Simulation summary

Calculations on Ta2B [I4/mcm] with r2SCAN yield an electric field gradient (EFG) V$_{zz}$ at tantalum nuclei of 3.15 ×10²¹ V/m², an EFG asymmetry parameter η at the Ta site of 0.88, an absolute value of eQV_zz/h at the tantalum nucleus of 241 MHz, a highest NQR transition frequency for Ta of 47.4 MHz, an electric field gradient (EFG) V$_{zz}$ at boron nuclei of 1.35 ×10²¹ V/m² and an EFG asymmetry parameter η at the B site of 0.00.
Calculations on CsPdS [C2/m] with r2SCAN+rVV10 yield an electric field gradient (EFG) V$_{zz}$ at cesium nuclei of -5.25 ×10²¹ V/m², an EFG asymmetry parameter η at the Cs site of 0.71, an absolute value of eQV_zz/h at the cesium nucleus of 0.435 MHz, a highest NQR transition frequency for Cs of 0.088 MHz, an electric field gradient (EFG) V$_{zz}$ at sulfur nuclei of -12.5 ×10²¹ V/m² and an EFG asymmetry parameter η at the S site of 0.11.
With r2SCAN, we obtain for Ca$_3$PtSn$_5$ [P-62m] an electric field gradient (EFG) V$_{zz}$ at calcium nuclei of 0.47 ×10²¹ V/m², an EFG asymmetry parameter η at the Ca site of 0.03, an absolute value of eQV_zz/h at the calcium nucleus of 0.464 MHz and a highest NQR transition frequency for Ca of 0.099 MHz.
With r2SCAN, we obtain for Ca2CoGa6 [P-3m1] an electric field gradient (EFG) V$_{zz}$ at calcium nuclei of 1.25 ×10²¹ V/m², an EFG asymmetry parameter η at the Ca site of 0.00, an absolute value of eQV_zz/h at the calcium nucleus of 1.24 MHz, a highest NQR transition frequency for Ca of 0.265 MHz, an electric field gradient (EFG) V$_{zz}$ at cobalt nuclei of -2.75 ×10²¹ V/m² and an EFG asymmetry parameter η at the Co site of 0.00.
Calculations on BiScO3 [Pnma] with r2SCAN yield an electric field gradient (EFG) V$_{zz}$ at bismuth nuclei of -12.8 ×10²¹ V/m², an EFG asymmetry parameter η at the Bi site of 0.72, an absolute value of eQV_zz/h at the bismuth nucleus of 131 MHz, a highest NQR transition frequency for Bi of 20.9 MHz, an electric field gradient (EFG) V$_{zz}$ at scandium nuclei of 0.70 ×10²¹ V/m² and an EFG asymmetry parameter η at the Sc site of 0.71.
Calculations on CaRu$_2$GeN [Cmcm] with r2SCAN yield an electric field gradient (EFG) V$_{zz}$ at calcium nuclei of -0.47 ×10²¹ V/m², an EFG asymmetry parameter η at the Ca site of 0.22, an absolute value of eQV_zz/h at the calcium nucleus of 0.467 MHz, a highest NQR transition frequency for Ca of 0.100 MHz, an electric field gradient (EFG) V$_{zz}$ at ruthenium nuclei of 8.67 ×10²¹ V/m² and an EFG asymmetry parameter η at the Ru site of 0.91.
Calculations on KPrTiO$_4$ [P4/nmm] with r2SCAN yield an electric field gradient (EFG) V$_{zz}$ at potassium nuclei of 1.63 ×10²¹ V/m², an EFG asymmetry parameter η at the K site of 0.00, an absolute value of eQV_zz/h at the potassium nucleus of 2.38 MHz and a highest NQR transition frequency for K of 1.19 MHz.
With r2SCAN, we obtain for Ba2Au7Zn [P-4m2] an electric field gradient (EFG) V$_{zz}$ at barium nuclei of -1.21 ×10²¹ V/m², an EFG asymmetry parameter η at the Ba site of 0.85, an absolute value of eQV_zz/h at the barium nucleus of 6.88 MHz, a highest NQR transition frequency for Ba of 3.83 MHz, an electric field gradient (EFG) V$_{zz}$ at zinc nuclei of 2.95 ×10²¹ V/m² and an EFG asymmetry parameter η at the Zn site of 0.00.
With r2SCAN+U, we obtain for CsNp$_2$O$_7$ [Pm] an electric field gradient (EFG) V$_{zz}$ at cesium nuclei of 5.12 ×10²¹ V/m², an EFG asymmetry parameter η at the Cs site of 0.05, an absolute value of eQV_zz/h at the cesium nucleus of 0.425 MHz and a highest NQR transition frequency for Cs of 0.091 MHz.
With r2SCAN, we obtain for AgCuSe (copper silver selenide) [Cmcm] an electric field gradient (EFG) V$_{zz}$ at selenium nuclei of -9.78 ×10²¹ V/m² and an EFG asymmetry parameter η at the Se site of 0.15.
With r2SCAN, we obtain for CrFe$_2$GaC [P4/mmm] an electric field gradient (EFG) V$_{zz}$ at chromium nuclei of -12.3 ×10²¹ V/m², an EFG asymmetry parameter η at the Cr site of 0.01, an absolute value of eQV_zz/h at the chromium nucleus of 44.5 MHz, a highest NQR transition frequency for Cr of 22.2 MHz, an electric field gradient (EFG) V$_{zz}$ at iron nuclei of -11.2 ×10²¹ V/m² and an EFG asymmetry parameter η at the Fe site of 0.31.
Calculations on LaRh2PtB [P4/mmm] with r2SCAN yield an electric field gradient (EFG) V$_{zz}$ at lanthanum nuclei of 3.91 ×10²¹ V/m², an EFG asymmetry parameter η at the La site of 0.00, an absolute value of eQV_zz/h at the lanthanum nucleus of 19.5 MHz, a highest NQR transition frequency for La of 4.18 MHz and an EFG asymmetry parameter η at the Rh site of 0.90.
With r2SCAN, we obtain for Y$_3$Pt$_3$Zn [Cmcm] an electric field gradient (EFG) V$_{zz}$ at zinc nuclei of 10.1 ×10²¹ V/m², an EFG asymmetry parameter η at the Zn site of 0.31, an absolute value of eQV_zz/h at the zinc nucleus of 29.8 MHz and a highest NQR transition frequency for Zn of 8.77 MHz.
With r2SCAN+rVV10, we obtain for AgGaTeS [Cc] an electric field gradient (EFG) V$_{zz}$ at silver nuclei of 5.50 ×10²¹ V/m², an EFG asymmetry parameter η at the Ag site of 0.47, an electric field gradient (EFG) V$_{zz}$ at gallium nuclei of -0.66 ×10²¹ V/m², an EFG asymmetry parameter η at the Ga site of 0.28, an absolute value of eQV_zz/h at the gallium nucleus of 2.71 MHz and a highest NQR transition frequency for Ga of 1.37 MHz.
Calculations on K$_2$PbP$_2$O$_7$ [P-1] with r2SCAN yield an electric field gradient (EFG) V$_{zz}$ at lead nuclei of -8.15 ×10²¹ V/m² and an EFG asymmetry parameter η at the Pb site of 0.87.
Calculations on RbAg$_3$SeS [C2/m] with r2SCAN yield an electric field gradient (EFG) V$_{zz}$ at rubidium nuclei of -1.90 ×10²¹ V/m², an EFG asymmetry parameter η at the Rb site of 0.53, an absolute value of eQV_zz/h at the rubidium nucleus of 6.13 MHz, a highest NQR transition frequency for Rb of 3.20 MHz, an electric field gradient (EFG) V$_{zz}$ at selenium nuclei of -4.45 ×10²¹ V/m² and an EFG asymmetry parameter η at the Se site of 0.83.